MgNi<sub>4</sub>P<sub>2</sub> (221) surface in P4<sub>2</sub>/mnm, tetragonal by learned potential, on a structure that it relaxed and DFT didn't → machine-learning force field (MLFF) adsorption energy ΔE<sub>ads</sub> of H at a geometry relaxed only with the MLFF -0.58 eV, CH<sub>3</sub> adsorption energy E<sub>ads</sub> by machine-learned force field (MLFF-optimised geometry, not re-optimised with DFT) 0.18 eV, MLIP adsorption energy of H relative to that of CH<sub>3</sub> (MLIP-relaxed structure, no DFT relaxation) -0.77 eV
orthorhombic NiGe in Pnma, (011) surface by learned potential, on a structure that it relaxed and DFT didn't → machine-learning force field (MLFF) adsorption energy ΔE<sub>ads</sub> of H at a geometry relaxed only with the MLFF -0.22 eV, machine-learning force field (MLFF) adsorption energy ΔE<sub>ads</sub> of O at a geometry relaxed only with the MLFF 0.62 eV, E<sub>ads</sub>(H) − E<sub>ads</sub>(O) from an MLIP (MLIP-relaxed structure, no DFT relaxation) -0.84 eV